Compound	Space group	Case	Method	Remark	Result
ZrZn11	Pm-3m	-	r2SCAN meta-GGA	-	density 7.55 g/cm³; energy above competing phases -3 meV/atom; cohesive energy 1.98 eV/atom; states at Fermi level 0.17 per eV per atom
Cu$_2$S$_3$SeSiZn	Cm, monoclinic	-	r2SCAN meta-GGA	-	distance to the next valence band 0.01 eV
LiAg2Bi3S6	C2/m	-	r2SCAN meta-GGA	-	electron density of states mass 0.39 m_e; effective density of conduction states at 300 K 6e+18 per cm³; distance to the next conduction band 0.49 eV; hole mass 0.50 m_e; hole density of states mass 1.8 m_e; effective density of valence states at 300 K 5.8e+19 per cm³
Ta3Mo	P21/m	-	r2SCAN meta-GGA	-	absorption of a small sphere in water (400 to 700 nm) 13 μm²/μm³; absorption of a small sphere in water (700 to 1350 nm) 4.9 μm²/μm³
intermetallic CaRhAl$_5$	P4/mmm, tetragonal	-	r2SCAN meta-GGA	-	reflectance (450 nm) 53 %; reflectance (550 nm) 62 %; reflectance (633 nm) 63 %; reflectance (650 nm) 61 %
dysprosium cadmium sulfide (Dy$_2$CdS$_4$)	Fd$\bar{3}$m, cubic	-	r²SCAN+rVV10	-	formation energy -1.95 eV per atom
zinc-blende beryllium selenide	-	(111) plane strained biaxially by +1.2%	LAK	-	energy relative to the unstrained cell 2.951 meV/atom; mean in-plane stress, positive in tension 2.213 GPa
Sn3Se4Te2	P-3m1	-0.8% uniaxial strain along [11-20]	r²SCAN+D3(BJ)	without LO-TO splitting	highest zone-center phonon 245 cm⁻¹
CHf$_3$N$_2$	I4/mmm, tetragonal	-	DFT-LDA	-	density of states within about 0.2 eV of the Fermi level 0.236 states/eV per atom
SrCoN	I4/mmm	-	r2SCAN meta-GGA	not an altermagnet	spin polarisation of a current along its best direction 0.00 %; largest altermagnetic splitting 0.00 eV; mean altermagnetic splitting 0.000 eV
barium hexafluoroplatinate(IV)	R$\bar{3}$m, rhombohedral	(10$\bar{1}$0) face, top layer F, then 2 F and BaPt, from the bulk band edges	HSE06 hybrid DFT	-	surface electron affinity 4.53 eV
sodium hexafluoroplatinate(IV)	P321, trigonal	n-type carriers	r²SCAN+SOC	The electrons are so heavy that they may hop rather than move in bands, which the calculation assumes	Seebeck coefficient at 600 K (doping 1e+18 per cm³) -880 μV/K; Seebeck coefficient at 600 K (doping 1e+19 per cm³) -681 μV/K; Seebeck coefficient at 600 K (doping 1e+20 per cm³) -482 μV/K; Seebeck coefficient at 600 K (doping 1e+21 per cm³) -282 μV/K
intermetallic YScGa$_6$	P4/mmm, tetragonal	-	r2SCAN meta-GGA	-	states at the Fermi level per eV per atom of its element (Y 4d) 0.44; states at the Fermi level per eV per atom of its element (Sc 3d) 0.59; states at the Fermi level per eV per atom of its element (Ga 4s) 0.12; states at the Fermi level per eV per atom of its element (Ga 4p) 0.26
CoSi$_2$ on a CdS(000$\bar{1}$) substrate	-	-	r2SCAN meta-GGA	-	interface energy 1.55 J/m²
RbCH$_4$	Pnma, orthorhombic	-	r²SCAN+rVV10	-	states at the Fermi level per eV per atom of its element (C 2p) 0.006; states at the Fermi level per eV per atom of its element (H 1s) 0.004
ZrTaMnRu	P4mm	-	r2SCAN meta-GGA	-	states at the Fermi level per eV per atom of its element (Zr 4d) 0.18; states at the Fermi level per eV per atom of its element (Ta 5d) 0.16; states at the Fermi level per eV per atom of its element (Mn 3d) 0.21; states at the Fermi level per eV per atom of its element (Ru 4d) 0.17
indium gallium aluminum phosphide (In$_2$GaAlP$_4$)	P3m1, trigonal	under 2 GPa	GAM	-	volume 22.8 Å³ per atom
gallium sesquisulfide	R$\bar{3}$m, rhombohedral	-	r²SCAN+rVV10	-	electron density of states mass 0.60 m_e; effective density of conduction states at 300 K 1.2e+19 per cm³; distance to the next conduction band 2.86 eV; hole mass 0.86 m_e; hole density of states mass 4.9 m_e; effective density of valence states at 300 K 2.8e+20 per cm³
potassium bismuth indium chloride (KBiIn$_2$Cl$_6$)	R3, rhombohedral	-	r²SCAN shifted to the HSE06 gap+SOC	-	refractive index at 589 nm (across c) 2.12; refractive index at 589 nm (along c) 2.10
intermetallic LaIr$_2$Al$_3$	P6/mmm, hexagonal	Sr incorporated on the La sublattice, 1 out of 6	optB88-vdW	-	density of states within about 0.4 eV of the Fermi level 0.578 states/eV per atom
As$_4$Cs$_3$H$_4$Rb	P1, triclinic	-	r²SCAN+D4	-	volume 28.1 Å³ per atom
dipotassium dimolybdate	P$\bar{1}$, triclinic	-	r²SCAN+D3	-	formation energy -2.26 eV per atom
(310)-oriented intermetallic Ta$_8$W surface	I4/mmm, tetragonal	-	DFT (PBEsol)	-	surface energy 2.91 J/m²
strontium cobalt gold nitride (Sr$_2$CoAuN)	P4/mmm, tetragonal	(001) face, top layer CoAu, then Sr$_2$N	r2SCAN meta-GGA	-	work function 4.03 eV